[r²SCAN] Fe2SiO5 (space group I41/amd): max. AM spin splitting = 0.53 eV, average altermagnetic spin splitting = 0.098 eV, energy gain of the most stable altermagnetic configuration over the lowest non-altermagnetic one = 10.6 meV per magnetic atom
[r2SCAN+U] FeF5 (space group I41md): max. AM spin splitting = 0.18 eV, average altermagnetic spin splitting = 0.021 eV, energy gain of the most stable altermagnetic configuration over the lowest non-altermagnetic one = 3.7 meV per magnetic atom
[r2SCAN+U] sodium manganese dioxide (space group I41/amd): max. AM spin splitting = 0.30 eV, average altermagnetic spin splitting = 0.079 eV